{"compound": "HfTiSi2O8", "space_group": "I-4m2", "method": "DFT (LDA)", "volume of the conventional unit cell [Å³]": 241.6, "number of atoms in the cell": 24, "volume per atom [Å³]": 10.07}
{"compound": "Ga3N2", "space_group": "Pm", "method": "DFT (r2SCAN)", "unit cell volume [Å³]": 1017, "number of atoms in the cell": 80}
{"compound": "PaCo3B2", "space_group": "P6/mmm", "method": "DFT-PBE", "volume of the unit cell (Z = 1) [Å³]": 65.82, "volume per atom [Å³]": 10.97}
{"compound": "orthorhombic RhGe", "method": "DFT (r2SCAN)", "volume of the unit cell [Å³]": 120.9, "number of formula units Z": 4}